Within r2SCAN, CuTa$_{5}$ [P$\bar{1}$, #2] is found to have a cell volume of 102.6 Å³ and a number of formula units Z of 1.
ZnPtTiMg [F$\bar{4}$3m, #216] was studied in PBEsol, where its unit cell volume equals 244.6 Å³, its number of atoms in the cell equals 16 and its volume per atom equals 15.29 Å³.
Ga$_{4}$ZnMnO$_{8}$ [F$\bar{4}$3m, #216] was studied in r2SCAN, where its cell volume (Z = 4) equals 593.6 Å³ and its volume per atom equals 10.60 Å³.
InY$_{3}$C [Pm$\bar{3}$m, #221] was studied in r2SCAN, where its unit cell volume (5 atoms) equals 119.0 Å³.
Within MACE-MPA-0 (machine-learned potential), ordered Ba$_{0.5}$Sr$_{0.5}$TaNO$_{2}$ [Cm, #8] is found to have a conventional cell volume (20 atoms) of 277.6 Å³ and a volume per atom of 13.88 Å³.
Within r2SCAN, SrZrGeO5 [C2/c] is found to have a cell volume of 452.2 Å³, a number of atoms in the cell of 32 and a volume per atom of 14.13 Å³.
Hf3GeO8 [P-43m] was studied in PET-OMAD-S (machine-learned potential), where its cell volume V (Z = 1) equals 125.9 Å³.
InIrO [P-3] was studied in r2SCAN, where its cell volume equals 518.8 Å³ and its number of atoms in the cell equals 36.
Within r2SCAN, CaTa4O11 [P6322] is found to have a unit cell volume of 411.8 Å³ and a number of atoms in the cell of 32.
Within r2SCAN+rVV10, CsH$_{4}$I$_{3}$ [C2/m, #12] is found to have a unit cell volume (Z = 2) of 490.6 Å³ and a volume per atom of 30.66 Å³.
InNiAu$_{2}$ [Pmmm, #47] was studied in rev-vdW-DF2, where its unit cell volume equals 66.33 Å³ and its number of atoms in the cell equals 4.
Within r2SCAN, lead titanate [P2$_{1}$/m, #11] is found to have a unit cell volume (Z = 2) of 152.8 Å³.
Within PET-OMat-S (machine-learned potential), Cd$_{2}$Ba [P6/mmm, #191] (remark: doubtful: it relaxed to a cell whose proportions differ from the given one's by over 8%) is found to have a volume of the unit cell of 103.8 Å³ and a number of atoms in the cell of 3.
Within GFN1-xTB (tight binding), Al$_{6}$P$_{5}$As [P3m1, #156] is found to have a cell volume (Z = 1) of 257.4 Å³.
Within r2SCAN+U, copper manganite [Imma, #74] is found to have a conventional cell volume of 300.4 Å³ and a number of formula units Z of 4.
In$_{2}$NAs [R3m, #160] was studied in r2SCAN, where its volume of the unit cell (hexagonal axes, Z = 3) equals 258.0 Å³.
Within SevenNet-l3i5 (machine-learned potential), AuPdO$_{2}$ [P6$_{3}$/mmc, #194] is found to have a cell volume (Z = 2) of 118.4 Å³.
Within PET-OMAD-S (machine-learned potential), HfSi$_{3}$O$_{8}$ [P2/m, #10] is found to have a unit cell volume (Z = 1) of 107.3 Å³.
Within PET-OMat-S (machine-learned potential), CdGePSb [I2$_{1}$2$_{1}$2$_{1}$, #24] is found to have a unit cell volume of 442.8 Å³ and a number of atoms in the cell of 16.
Within r2SCAN+D3(BJ), Ga$_{2}$Mg$_{2}$S$_{3}$Te$_{2}$ [P$\bar{3}$m1, #164] is found to have a unit cell volume (Z = 1) of 213.5 Å³.
Within PET-OMat-S (machine-learned potential), V$_{2}$W$_{5}$ [I4/mmm, #139] is found to have a unit cell volume of 215.8 Å³ and a number of atoms in the cell of 14.
Al$_{2}$Lu$_{6}$O [Fm$\bar{3}$m, #225] was studied in r2SCAN, where its unit-cell volume (36 atoms) equals 790.9 Å³.
ScCuS$_{2}$ [Pnma, #62] was studied in r2SCANh, where its unit cell volume equals 291.0 Å³, its number of formula units Z equals 4 and its volume per atom equals 18.19 Å³.
Within r2SCAN, Rh$_{2}$SrSi$_{2}$ [I4/mmm, #139] is found to have a volume of the unit cell (10 atoms) of 179.8 Å³.
Within r2SCAN, Tb6As5 [C2/m] is found to have a volume of the conventional unit cell (22 atoms) of 582.6 Å³ and a volume per atom of 26.48 Å³.
Within vdW-DF, sodium aurate [C2/m, #12] is found to have a conventional cell volume (Z = 2) of 116.3 Å³.
FeMn$_{3}$Ge$_{3}$ [P4/nmm, #129] was studied in r2SCAN, where its volume of the unit cell (14 atoms) equals 210.1 Å³.
Within PBEsol, RuHfSi [P$\bar{6}$2m, #189] is found to have a unit-cell volume of 137.6 Å³ and a number of formula units Z of 3.
Within PBEsol, Pa7Fe [Cmcm] is found to have a unit cell volume of 711.0 Å³ and a number of atoms in the cell of 32.
Within PET-OMat-S (machine-learned potential), Zn$_{3}$CdO$_{4}$ [P$\bar{4}$m2, #115] is found to have a unit cell volume of 107.5 Å³ and a number of formula units Z of 1.
Within r2SCAN+rVV10, La$_{2}$BaSe$_{3}$ [P$\bar{3}$m1, #164] is found to have a unit cell volume of 181.7 Å³, a number of atoms in the cell of 6 and a volume per atom of 30.29 Å³.
Co$_{3}$Lu [R$\bar{3}$m, #166] was studied in r2SCAN, where its volume of the conventional unit cell (hexagonal axes, 36 atoms) equals 504.4 Å³.